Calculated properties

We ran HSE06 on GaAlB2As4 [Ima2] and found that its E − E(Amm2 ordering) is 18.48 meV per atom.